formula; space group; theory; remark; formation energy per atom [eV atom⁻¹]; expt.
Cu2AgPt; Cmmm, orthorhombic; r²SCAN; -; -0.08; -
ordered Cd0.25Zn0.75Se0.5Te0.5; R3m, rhombohedral; GGA-PBEsol; -; -0.50; -
Pt3Ti3Si2Ge; P-6, hexagonal; rSCAN; doubtful: it includes the strain energy of another functional's geometry; -0.96; -
α-SnS; -; vdW-DF2; -; -0.58; formation enthalpy -24 kcal/mol (herzenbergite)
Ag3HS2; R-3m, rhombohedral; r²SCAN; -; -0.10; -
AlHfBa; Cmcm, orthorhombic; GGA-PBEsol; -; -0.24; -
HgBaF4; P4/mmm, tetragonal; GGA-PBEsol; -; -2.63; -
Sc3P2; Pnma; r²SCAN; -; -1.45; -